When hexagonal close-packed ruthenium is calculated with GFN1-xTB (tight binding), the unit cell volume (2 atoms) is 28.12 Å³. We ran PBEsol on orthorhombic RuW11 (Immm, orthorhombic) and found that its unit-cell volume (24 atoms) is 372.8 Å³. When orthorhombic RuNbZr2N4 (Pmm2, orthorhombic) is calculated with r2SCAN, the unit cell volume is 93.11 Å³, the number of atoms in the cell is 8 and the volume per atom is 11.64 Å³. When hexagonal Nb2Ca4O9 (P63/m, hexagonal) is calculated with HSE06, the unit cell volume is 417.7 Å³ and the number of formula units Z is 2. We ran PET-OMat-S+D3(BJ) (machine-learned potential) on monoclinic TiGeTe6 (C2/m, monoclinic) and found that its cell volume is 900.9 Å³ and its number of atoms in the cell is 32. We ran rMS-RPBEl on Ti5Mg3 (Cmmm) and found that its cell volume is 301.6 Å³ and its number of formula units Z is 2. When monoclinic Hg2Cd2SeS3 (C2, monoclinic) is calculated with MACE-MPA-0+D3(BJ) (machine-learned potential), the cell volume V is 424.6 Å³, the number of formula units Z is 2 and the volume per atom is 26.54 Å³. When triclinic Al4O5 (P-1, triclinic) is calculated with r2SCAN, the cell volume V is 693.4 Å³ and the number of atoms in the cell is 72. When tetragonal PdZr2Ge2 (P4/mbm, tetragonal) is calculated with r2SCAN, the cell volume V (10 atoms) is 178.8 Å³. We ran optB88-vdW on Rb (Im-3m) and found that its unit cell volume is 166.2 Å³ and its number of atoms in the cell is 2. When monoclinic ordered MgS0.25Se0.5Te0.25 (C2, monoclinic) is calculated with r2SCAN, the unit cell volume (16 atoms) is 430.4 Å³. When monoclinic GaIn2Y6P3 (C2/m, monoclinic) is calculated with PET-OMat-S (machine-learned potential), the cell volume is 616.9 Å³ and the number of formula units Z is 2. When BaLa4Mn5O15 (C2/m) is calculated with r²SCAN+U, the unit cell volume is 597.5 Å³ and the number of atoms in the cell is 50. We ran HSE06 on Ag2GeSiTe4 (Fmm2) and found that its conventional cell volume is 989.1 Å³ and its number of formula units Z is 4. When monoclinic Ga4Co2O9 (C2/m, monoclinic) is calculated with r²SCAN+U, the unit cell volume is 599.4 Å³ and the number of atoms in the cell is 60. When monoclinic Pb2LiKS3 (Cm, monoclinic) is calculated with HSE06, the cell volume V is 448.4 Å³, the number of formula units Z is 2 and the volume per atom is 32.03 Å³. We ran r2SCAN on Heusler Zn2AuAg and found that its volume of the unit cell (16 atoms) is 248.0 Å³. When tetragonal Ga2MnCr3 (P4mm, tetragonal) is calculated with HSE03, the volume of the unit cell is 71.86 Å³ and the number of formula units Z is 1. When tetragonal Pt9Rh2Ni (P4/mmm, tetragonal) is calculated with r2SCAN, the volume of the unit cell (12 atoms) is 177.2 Å³. We ran r2SCAN on Lu5In (P4/mmm) and found that its unit cell volume is 165.9 Å³ and its number of atoms in the cell is 6. When hexagonal AuLiC2 (P-6m2, hexagonal) is calculated with r2SCAN, the conventional cell volume is 65.46 Å³ and the number of atoms in the cell is 4. When zinc-blende aluminum nitride is calculated with PBEsol, the volume of the conventional unit cell is 83.89 Å³ and the number of formula units Z is 4. We ran PBEsol on monoclinic Ga2Ba3Si4 (C2/m, monoclinic) and found that its volume of the unit cell is 452.9 Å³, its number of formula units Z is 2 and its volume per atom is 25.16 Å³. We ran PBEsol on anatase-type zirconia and found that its unit cell volume is 169.1 Å³ and its number of atoms in the cell is 12.